Computed values

| Crystal | Symmetry | System | Method | Plasma energy of the free electrons [eV] |
|---|---|---|---|---|
| Pd3Ag5 | #166 | - | r2SCAN, from the optical spectrum | 6.52 |
| Sc18CO6N11 | #25 | - | r2SCAN, from the optical spectrum | 4.58 |
| Cs3Ge | #217 | wavelength: 555, thickness: 200 | r2SCAN, from the optical spectrum | 1.53 |
| Bi3GeSe6 | #146 | - | r2SCAN, from the optical spectrum | 1.56 |
| YNi3ZnAl | #10 | - | r2SCAN, from the optical spectrum | 4.88 |
| YAgAl2 | #63 | - | r2SCAN, from the optical spectrum | 3.71 |
| Mg2HfZr3N6 | #2 | - | r2SCAN, from the optical spectrum | 4.84 |
| Hf5C4Cl2 | #164 | - | r2SCAN, from the optical spectrum | 2.65 |
| SrZn2Sn2 | #11 | - | r2SCAN, from the optical spectrum | 4.46 |
| As10Se3 | #166 | - | r2SCAN, from the optical spectrum | 1.58 |
| SrMg5In2 | #71 | - | r2SCAN, from the optical spectrum | 4.47 |
| Sc5MgIn3 | #193 | wavelength: 633, thickness: 10 | PBEsol, from the optical spectrum | 2.13 |
| Sc2NiSi | #38 | - | r2SCAN+rVV10, from the optical spectrum | 3.40 |